{"formula": "MgHg2", "sg": "I4/mmm", "xc": "PBEsol", "magnetic moment [μB/atom]": 0.00}